{"formula": "TaPtSi", "sg": "Pnma", "case": "(001) biaxial strain, ε∥ = +1.5%, ε⊥ = 0", "xc": "r²SCAN", "remark": "doubtful", "E_strain [meV/atom]": 10.89}
{"formula": "Lu3CuO6", "sg": "P-1", "case": "+1% strain applied along the [100] axis", "xc": "GGA-PBEsol", "E_strain [meV/atom]": 0.630, "applied uniaxial stress (σ > 0 for tension) [GPa]": 1.665}
{"formula": "barium titanium selenide (BaTiSe3)", "sg": "P6_3/mmc", "case": "uniaxial strain ∥ [0001]: +2%, transverse dimensions constant", "xc": "r²SCAN", "E_strain [meV/atom]": 2.780, "applied uniaxial stress (σ > 0 for tension) [GPa]": 1.869}
{"formula": "zinc-blende beryllium monosulfide", "case": "biaxial ε∥ = -1%, (001) plane", "xc": "SevenNet-l3i5 (machine-learned potential)", "E_strain [meV/atom]": 1.252, "average in-plane normal stress (+ tensile, − compressive) [GPa]": -1.396}
{"formula": "TlSbTeO6", "sg": "P312", "case": "+1% biaxial strain in the (0001) plane", "xc": "MACE-MPA-0 (machine-learned potential)", "E_strain [meV/atom]": 2.365, "average in-plane normal stress (+ tensile, − compressive) [GPa]": 2.170}
{"formula": "TaAu", "sg": "P4/nmm", "case": "+1.2% strain applied along the [100] axis", "xc": "EAM (force field)", "E_strain [meV/atom]": 0.805, "applied uniaxial stress (σ > 0 for tension) [GPa]": 1.150}
{"formula": "MoMnAs", "sg": "P4/nmm", "case": "+1.5% strain applied along the [100] axis", "xc": "PET-OMat-S (machine-learned potential)", "E_strain [meV/atom]": 0.486, "applied uniaxial stress (σ > 0 for tension) [GPa]": 0.686}
{"formula": "perovskite potassium metatantalate", "case": "biaxial ε∥ = -0.75%, (110) plane", "xc": "GGA-PBEsol", "E_strain [meV/atom]": 2.009, "average in-plane normal stress (+ tensile, − compressive) [GPa]": -3.146}